DFT results

| Compound | Symmetry | Method | Remark | E_f [eV/atom] |
|---|---|---|---|---|
| MoSe6W2 | P-6m2, #187 | r²SCAN+rVV10 | - | -0.65 |
| EuGe2-type Ge2Sr | - | r2SCAN | - | -0.57 |
| Lu5Sn3 | P6_3/mcm, #193 | vdW-DF3-opt2 | - | -0.67 |
| HgSc2Se4 | P-42m, #111 | PET-OMat-S (machine-learned potential) | - | -1.06 |
| AsBiCa2Cs2 | P4mm, #99 | SCAN | doubtful: it includes the strain energy of another functional's geometry | -0.91 |
| Ca3I8Tl2 | C2/m, #12 | r²SCAN+rVV10 | - | -1.47 |
| CaSc4Zn5 | P4/mmm, #123 | r2SCAN | - | -0.36 |
| BaCaSi | Pnma, #62 | r2SCAN | - | -0.54 |
| Ag2SSiSrTe3 | Cm, #8 | PBEsol | - | -0.54 |
| F3MgTl | Pm-3m, #221 | r2SCAN | - | -3.07 |
| ZrSiPo | P4/nmm | HSE06 | - | -0.75 |
| Ag2Ba3Si2 | C2/m, #12 | r2SCAN | - | -0.36 |